Calculated properties

MnSb2O6 in P-31m
functional: HSE06
optical dielectric constant: 3.68
real part of the refractive index: 1.92
Δn: 0.163
sub-bandgap reflectance: 0.099
αel: 12.4 Å³ per formula unit

MgGaAlTe4 in I-4
functional: r2SCAN with spin–orbit coupling
spin-orbit split-off energy: 0.81 eV
valence-band spin splitting: 0.00 meV
valence-band spin-splitting coefficient α: 0.07 eV Å
SOC-induced conduction-band spin splitting: 0.00 meV
CB spin-splitting coefficient α: 0.08 eV Å

nickel(II) nitrate in R-3
functional: r2SCAN+U
average electron effective mass: 26.00 m_e

BiSc2 in I4/mmm
functional: r²SCAN
net spin moment with SOC: 1.65 μB per formula unit

Hg2Er3Li in Cmmm
functional: r²SCAN
E_form: -0.39 eV atom⁻¹

Al5Ni2V in I4/mmm
functional: r²SCAN
elastic tensor component C11: 258 GPa
elastic tensor component C12: 66.1 GPa
elastic tensor component C13: 111 GPa
elastic tensor component C33: 218 GPa
elastic tensor component C44: 114 GPa
elastic tensor component C66: 92.9 GPa

Ca3Pd4Al4 in I-43m
functional: r²SCAN
E_form: -0.73 eV atom⁻¹

Pt2SrS4 in P21/m
functional: r²SCAN
frequency of the strongest IR mode: 469 cm⁻¹
IIR of the strongest band: 142 km/mol
total infrared intensity: 768 km/mol
wavenumber of the highest-lying longitudinal polar phonon: 475 cm⁻¹

Bi2PdFeZr2 (1 1 0) in I-42d, top layer Bi2PdFeZr2, then Bi2PdFeZr2, from the bulk band edges
functional: r²SCAN
VBM depth below vacuum: 4.04 eV

RuAl3O6 in R-3c
functional: HSE06
computed minimum direct band gap: 2.39 eV
computed band gap in the presence of spin-orbit coupling: 2.35 eV

Ir2Mg3Sr2 in C2/m
functional: r²SCAN
L* (CIELAB colour): 78
a*: 2
CIELAB b* (+ yellow, − blue): 4
chroma C*: 5

Cr2CoSe4 in Fd-3m
functional: r²SCAN
first-neighbor distance r(Co–Se): 2.41 Å
first-neighbor distance r(Cr–Se): 2.53 Å

TcSO6F in P21/c
functional: HSE06
computed minimum direct band gap: 4.43 eV
computed band gap in the presence of spin-orbit coupling: 4.36 eV

Zr8C5 in P4332
functional: r²SCAN
average volume per atom: 16.2 Å3/atom

Cu2SbSe3 in C2/m
functional: r2SCAN+rVV10
n(Cu 3d) per atom summed over filled states: 9.7
occupied Cu 3d band centre relative to EF: -2.38 eV
n(Sb 5s) per atom summed over filled states: 1.9
occupied Sb 5s band centre relative to EF: -8.71 eV
n(Sb 5p) per atom summed over filled states: 2.5
n(Se 4p) per atom summed over filled states: 4.6

IrNiKBr6 in P312
functional: r2SCAN+U+rVV10
effective DOS Nv (T = 300 K): 4.7e+20 per cm³
E(VB) − E(VB−1) in the spin channel of the valence-band maximum: 0.01 eV
ΔE to VB top of opposite spin: 0.01 eV

CuNiAs2 (10-11) in P-3m1, spin polarisation off
functional: r²SCAN
remark: perhaps lowered by a distortion
specific surface energy: 0.80 J/m^2

ordered Cd0.2Zn0.8S0.8Te0.2 in R3m
functional: PBEsol
minimum optical phonon frequency ω_min at the Γ point (imaginary modes negative): 32.86 cm⁻¹

TmNaS2 in R-3m, conduction electrons
functional: r2SCAN with spin–orbit coupling
thermoelectric power at 900 K and a carrier density of 1e+18 cm⁻³: -681 μV/K
thermoelectric power at 900 K and a carrier density of 1e+19 cm⁻³: -483 μV/K
thermoelectric power at 900 K and a carrier density of 1e+20 cm⁻³: -288 μV/K
thermoelectric power at 900 K and a carrier density of 1e+21 cm⁻³: -120 μV/K

Pd3NiGe2 in Ibam
functional: r²SCAN
average volume per atom: 14.5 Å3/atom

Cu5LiI6 in P3m1
functional: r2SCAN+rVV10
mean Li Bader volume: 3.5 Å3
mean Cu Bader volume: 15.1 Å3
mean I Bader volume: 40.4 Å3

CsMn2SnCl8 in P-3
functional: r2SCAN+U+rVV10
formation energy relative to the convex hull: 133 meV per atom
ρ_calc: 3.21 g cm⁻³
heat of formation with spin-orbit effects included: -1.503 eV atom⁻¹

Pt2LaSrAs2 in P-3m1
functional: r²SCAN
La quadrupolar coupling magnitude: 9.58 MHz
highest-frequency La NQR line: 2.05 MHz
EFG Vzz (As): -13.8 ×10²¹ V/m²
As quadrupolar asymmetry parameter ηQ: 0.00
As quadrupolar coupling magnitude: 104 MHz
highest-frequency As NQR line: 52.0 MHz

Sc2MgPt2 in P4/mbm
functional: r²SCAN
Sc 3d PDOS at EF (states/eV/Sc atom): 1.09
Pt 5d PDOS at EF (states/eV/Pt atom): 0.17

LaYCo in Immm
functional: optB88-vdW
N(E) within ~0.2 eV of EF: 0.943 states/eV per atom

Sr2Ge2Bi in Cmmm
functional: r2SCAN+rVV10
resistivity × MFP, worst axis: 31.5 ×10⁻¹⁶ Ω m²

CoNi7 in P-6m2, Fe substituting for Ni (site 1 of 3), 1 in 21
functional: PBEsol
N(E) within ~0.4 eV of EF: 1.370 states/eV per atom
spin polarisation of the electronic states near the Fermi level: -69.54 %
net magnetic moment of the simulation cell (spin only): 21 μ_B
maximum local spin moment: 2.763 μ_B

PtGeTe4 in C2/m
functional: r2SCAN+rVV10
hyperbolic spectral bandwidth Δ(ħω): 0.00 eV
mean interband ε″ (800–2500 nm): 50

In0.1875Al0.0625Ga0.75Sb/InAlSb (In fraction 0.5) heterostructure, strained to In0.375Al0.625Sb (110)
functional: HSE06 with spin–orbit coupling
conduction band discontinuity ΔEc (positive if higher in In0.5Al0.5Sb): 0.654 eV
valence band discontinuity ΔEv (positive if higher in In0.1875Al0.0625Ga0.75Sb): 0.212 eV
computed bandgap of In0.1875Al0.0625Ga0.75Sb: 0.170 eV
computed bandgap of In0.5Al0.5Sb: 1.04 eV

Sn3Pt2Sr3 in Cmcm
functional: r²SCAN
total DOS at the Fermi energy calculated with SOC: 0.61 per eV per atom

RhY2Sb in Amm2
functional: r²SCAN
DOS(EF): 0.30 per eV per atom

YbBaSi4N7 in P63mc, evaluated at temperature T = 600 K
functional: r²SCAN
frequency at 50% cumulative lattice thermal conductivity for 100 nm grains: 81 cm⁻¹
frequency at 90% cumulative lattice thermal conductivity for 100 nm grains: 458 cm⁻¹